Computed values

Ni2Si(P2O7)2 (C2/c, monoclinic) by r2SCAN+U -> Neel temperature 3.5 K, mean field temperature 8.6 K, Curie Weiss temperature 0.12 K, magnon bandwidth 3.1 meV, fastest magnon speed 0.70 km/s
Zn2V3O8 (R-3m, rhombohedral) by r2SCAN+U -> Neel temperature 48 K, mean field temperature 87 K, Curie Weiss temperature 81 K, magnon bandwidth 69 meV, fastest magnon speed 2.6 km/s, slowest magnon speed 1.1 km/s